At the r²SCAN level, CsKLaTaO5 in P4/nmm shows a calculated smallest direct band-gap energy Eg,dir of 4.49 eV.
At the HSE06 level, TlNi3CoO8 in R-3m shows a calculated smallest direct band-gap energy Eg,dir of 2.41 eV.